Compound & Space group & Method & Bulk modulus [GPa] \\
\hline
BaHgSe$_2$ & C2/m & r²SCAN+rVV10 & 24 \\